{"compound": "Rh2Sc3Si3", "space_group": "Cmcm, No. 63", "method": "r2SCAN", "electric field gradient (EFG) Vzz at rhodium nuclei [×10²¹ V/m²]": 4.67, "asymmetry parameter of the electric field gradient at Rh": 0.99}
{"compound": "ordered Cs0.5Rb0.5AlI4", "space_group": "R-3, No. 148", "method": "r2SCAN+rVV10", "electric field gradient (EFG) Vzz at cesium nuclei [×10²¹ V/m²]": -2.91, "asymmetry parameter of the electric field gradient at Cs": 0.00, "magnitude of e²qQ/h at the Cs site [MHz]": 0.242, "highest ν_NQR(Cs) [MHz]": 0.052, "electric field gradient (EFG) Vzz at rubidium nuclei [×10²¹ V/m²]": -0.111, "asymmetry parameter of the electric field gradient at Rb": 0.00}
{"compound": "petalite (AlLiSi4O10)", "method": "r2SCAN", "electric field gradient (EFG) Vzz at lithium nuclei [×10²¹ V/m²]": 0.00, "electric field gradient (EFG) Vzz at aluminum nuclei [×10²¹ V/m²]": -1.00, "asymmetry parameter of the electric field gradient at Al": 0.47, "magnitude of e²qQ/h at the Al site [MHz]": 3.56, "highest ν_NQR(Al) [MHz]": 1.03}
{"compound": "forsterite (Mg2SiO4)", "space_group": "Pnma", "method": "r2SCAN", "electric field gradient (EFG) Vzz at silicon nuclei [×10²¹ V/m²]": -1.91, "asymmetry parameter of the electric field gradient at Si": 0.78}
{"compound": "URb2Sb2S6", "space_group": "C2/m, No. 12", "method": "r2SCAN+rVV10", "electric field gradient (EFG) Vzz at rubidium nuclei [×10²¹ V/m²]": -5.42, "asymmetry parameter of the electric field gradient at Rb": 0.19, "magnitude of e²qQ/h at the Rb site [MHz]": 17.5, "highest ν_NQR(Rb) [MHz]": 8.79, "electric field gradient (EFG) Vzz at antimony nuclei [×10²¹ V/m²]": -2.84, "asymmetry parameter of the electric field gradient at Sb": 0.46}
{"compound": "Rb2ZnN12", "space_group": "Pca21, No. 29", "method": "r2SCAN", "electric field gradient (EFG) Vzz at zinc nuclei [×10²¹ V/m²]": 4.83, "asymmetry parameter of the electric field gradient at Zn": 0.92, "magnitude of e²qQ/h at the Zn site [MHz]": 14.3, "highest ν_NQR(Zn) [MHz]": 3.82}
{"compound": "CeRb2I4Br2", "space_group": "C2/m, No. 12", "method": "r2SCAN+rVV10", "electric field gradient (EFG) Vzz at rubidium nuclei [×10²¹ V/m²]": -1.31, "asymmetry parameter of the electric field gradient at Rb": 0.18, "magnitude of e²qQ/h at the Rb site [MHz]": 4.21, "highest ν_NQR(Rb) [MHz]": 2.12, "electric field gradient (EFG) Vzz at cerium nuclei [×10²¹ V/m²]": -7.40, "asymmetry parameter of the electric field gradient at Ce": 0.20}
{"compound": "6H-perovskite Ir2TiBa3O9", "method": "r2SCAN", "electric field gradient (EFG) Vzz at titanium nuclei [×10²¹ V/m²]": 1.01, "asymmetry parameter of the electric field gradient at Ti": 0.00, "magnitude of e²qQ/h at the Ti site [MHz]": 6.05, "highest ν_NQR(Ti) [MHz]": 1.30}